## Co2Ni2Cu3 in R-3m
PBEsol+DMFT results
electronic specific heat coefficient C_el/T: 106.68 mJ/(mol K²)

## NbSnS2Se2 in P-6m2
PBEsol+DMFT results
electronic specific heat coefficient C_el/T: 8.616 mJ/(mol K²)

## Sr2Au3ZnAl4 in P-4m2
r²SCAN results
distance to the convex hull: 0.0 meV atom⁻¹
cohesive energy (E_coh): 3.58 eV/atom
electronic density of states at the Fermi level N(E_F): 0.41 per eV per atom
unenhanced Sommerfeld coefficient γ: 9.6 mJ/(mol K²)
mass density: 7.41 g cm⁻³
ΔE_f with SOC: -0.633 eV/atom

## Eu3Mg5Ge5 in Pnma
r²SCAN results
distance to the convex hull: 0.0 meV atom⁻¹
cohesive energy (E_coh): 3.24 eV/atom
electronic density of states at the Fermi level N(E_F): 0.17 per eV per atom
unenhanced Sommerfeld coefficient γ: 5.3 mJ/(mol K²)
mass density: 5.26 g cm⁻³